Simulation summary

[r2SCAN+rVV10] TlThCl5 (Immm): unit cell volume = 559.9 Å³, number of atoms in the cell = 14
[DFT-LDA] AgCl3 (R-3m) (remark: doubtful: it relaxed to a cell whose proportions differ from the given one's by over 8%): unit cell volume (hexagonal axes) = 282.4 Å³, number of formula units Z = 3
[r2SCAN meta-GGA] ScAu2Ga (Fm-3m): unit cell volume (Z = 4) = 283.0 Å³
[optB88-vdW] Li3Ga2 (R-3m): unit cell volume (hexagonal axes) = 227.6 Å³, number of formula units Z = 3
[DFT (PBEsol)] AgCu2PTe4 (P1): unit cell volume = 416.7 Å³, number of formula units Z = 2
[PET-OMat-S+D3(BJ) (machine-learned potential)] antimony tribromide (C2/m): unit cell volume (16 atoms) = 541.8 Å³
[r2SCAN meta-GGA] indium (I-43d): unit cell volume = 318.4 Å³, number of atoms in the cell = 12
[DFT (PBEsol)] NiAg4 (Immm): unit cell volume = 153.8 Å³, number of formula units Z = 2
[r2SCAN+U] Ba6Cr5VO24 (P21/m): unit cell volume (Z = 2) = 1118 Å³, volume per atom = 15.53 Å³
[DFT (PBE)] cubic perovskite yttrium orthoaluminate: unit cell volume = 51.35 Å³, number of atoms in the cell = 5
[PET-OMAD-S (machine-learned potential)] Ti2RhZn (Fm-3m): unit cell volume (16 atoms) = 236.6 Å³, volume per atom = 14.79 Å³
[PET-OMat-S (machine-learned potential)] Pd4CdGa (P1): unit cell volume = 96.82 Å³, number of atoms in the cell = 6, volume per atom = 16.14 Å³
[PET-MAD-S 1.6 (machine-learned potential)] LaPt2Si2 (P4/nmm): unit cell volume = 182.8 Å³, number of formula units Z = 2, volume per atom = 18.28 Å³
[PET-OMat-S (machine-learned potential)] CuPd6Sb2 (P-62m): unit cell volume = 149.4 Å³, number of formula units Z = 1
[r2SCAN+U] CaNiF4 (I4/mcm): unit cell volume (24 atoms) = 296.9 Å³
[r2SCAN meta-GGA] Mg2B (P-3m1): unit cell volume = 94.98 Å³, number of atoms in the cell = 6, volume per atom = 15.83 Å³
[HSE06 hybrid DFT] gallium tantalate (Pnc2): unit cell volume (Z = 2) = 127.9 Å³
[MS0] FrRb2Ag3As2 (R-3m): unit cell volume (hexagonal axes, 24 atoms) = 759.0 Å³
[r2SCAN meta-GGA] Li2RhH4 (I4/mmm): unit cell volume (14 atoms) = 117.0 Å³
[PET-OMat-S (machine-learned potential)] BaMg (Imma): unit cell volume = 322.3 Å³, number of atoms in the cell = 8, volume per atom = 40.29 Å³
[SevenNet-l3i5 (machine-learned potential)] Ca4TaNbN6 (C2): unit cell volume = 318.6 Å³, number of formula units Z = 2
[PET-MAD-S 1.6 (machine-learned potential)] cubic CaZrO3 (Pm-3m): unit cell volume = 69.29 Å³, number of formula units Z = 1
[MACE-MPA-0 (machine-learned potential)] Pd2Zn3 (P-3m1): unit cell volume = 82.83 Å³, number of formula units Z = 1, volume per atom = 16.57 Å³
[r2SCAN+rVV10] Rb3AsCl7 (P4/mbm): unit cell volume (22 atoms) = 644.2 Å³, volume per atom = 29.28 Å³